According to r²SCAN, WPu3Na4N8 (space group C2/m) has a calculated whole band gap of the insulating spin of 1.65 eV. According to r2SCAN+U, V6CuO15 (space group P1) has a calculated whole band gap of the insulating spin of 1.61 eV. According to r²SCAN, RuAg3O3F3 (space group R3) has a calculated whole band gap of the insulating spin of 1.20 eV. At the r2SCAN+U level, Mn8Ca7SrO23 (space group Pm) shows a calculated whole band gap of the insulating spin of 2.76 eV. According to r2SCAN+U, CuCoAlO4 (space group P4122) has a calculated whole band gap of the insulating spin of 2.74 eV. At the r2SCAN+U+rVV10 level, Cr2CaRb3Br9 (space group P-3m1) shows a calculated whole band gap of the insulating spin of 4.84 eV. According to r2SCAN+U, Ca3YMn4O12 (space group Pm) has a calculated whole band gap of the insulating spin of 3.13 eV. According to r2SCAN+U, Eu2YbWO6 (space group C2/m) has a calculated whole band gap of the insulating spin of 2.36 eV. According to r2SCAN+U, CrAg2SrF8 (space group P2/m) has a calculated whole band gap of the insulating spin of 3.98 eV. According to r²SCAN, Co4Mn3As (space group I4/mmm) has a calculated whole band gap of the insulating spin of 1.25 eV.